Calculated properties

Compound, Space group, Theory, Interband threshold energy Eib [eV], αs (opaque sample) [%], Luminous transmittance T_lum for a 10 nm thin film [%], Spectral width of the indefinite-permittivity range [eV], Average interband contribution to Im(ε) in the 800–2500 nm range
Tl2Sn2Se3, C2/m, r2SCAN+rVV10, 0.90, 52, 17, 0.00, 3.1
Ba3Zn2As4, C2/m, r2SCAN+rVV10, 0.92, 66, 38, 0.04, 1.3
Ba2CuSb2, C2/m, r2SCAN+rVV10, 0.65, 60, 30, 0.00, 4.0